DFT results

compound, symmetry, theory, α_a (300 K) [10⁻⁶/K], b-axis CTE at room temperature [10⁻⁶/K], axial thermal expansivity α_c at room temperature [10⁻⁶/K]
2H-SnS2, P-3m1, r²SCAN+rVV10, 8.4, 8.4, 16.6